## Ag2Sn3SiAs6 in P1
SG4 results
remark: doubtful: it includes the strain energy of another functional's geometry
E<sub>f</sub>: 0.0 eV atom⁻¹

## TlSrMnCl<sub>5</sub> in C2/c
r2SCAN+U+rVV10 results
E<sub>f</sub>: -1.9 eV atom⁻¹

## Rb<sub>2</sub>PbUS<sub>4</sub> in P2/m
r2SCAN+rVV10 results
E<sub>f</sub>: -1.5 eV atom⁻¹

## Nb<sub>7</sub>Ir<sub>6</sub> in R-3m
PET-OMAD-S (machine-learned potential) results
E<sub>f</sub>: -0.5 eV atom⁻¹